{"compound": "rock-salt SnTe", "space_group": "Fm-3m", "method": "AM05", "volume of the conventional unit cell [Å³]": 253.8, "number of atoms in the cell": 8, "volume per atom [Å³]": 31.72}
{"compound": "PbSnSe2", "space_group": "P4/mmm", "method": "rVV10", "unit cell volume [Å³]": 118.6, "number of atoms in the cell": 4}
{"compound": "Hg15Cd16WO16Se16", "space_group": "P1", "method": "r²SCAN", "volume of the conventional unit cell [Å³]": 1388, "number of formula units Z": 1}
{"compound": "BAl3As4", "space_group": "Amm2", "method": "PET-OMat-S+D3(BJ) (machine-learned potential)", "unit cell volume (Z = 2) [Å³]": 327.0}
{"compound": "TaRh", "space_group": "P4/nmm", "method": "HSE", "unit cell volume [Å³]": 63.83, "number of atoms in the cell": 4, "volume per atom [Å³]": 15.96}
{"compound": "CdCo7O8", "space_group": "P3m1", "method": "r²SCAN", "remark": "not the ground state", "unit cell volume (Z = 1) [Å³]": 195.8}
{"compound": "α-BaZn2As2", "method": "HSEsol", "conventional cell volume [Å³]": 451.2, "number of atoms in the cell": 20}
{"compound": "MgHg4SeTe4", "space_group": "Imm2", "method": "GGA-PBEsol", "volume of the conventional unit cell [Å³]": 657.3, "number of formula units Z": 2}
{"compound": "Sc12Ir2TeSe3", "space_group": "P-6", "method": "r²SCAN", "volume of the conventional unit cell [Å³]": 372.5, "number of formula units Z": 1}
{"compound": "MnFe2CoNi2", "space_group": "P4mm", "method": "GGA-PBEsol", "unit cell volume (Z = 1) [Å³]": 62.94}
{"compound": "Ir5Ni2Si2Ge2", "space_group": "P3m1", "method": "GGA-PBEsol", "unit-cell volume [Å³]": 151.4, "number of atoms in the cell": 11}
{"compound": "Sr2HfSnO6", "space_group": "Fm-3m", "method": "GGA-PBEsol", "volume of the unit cell (Z = 4) [Å³]": 542.4}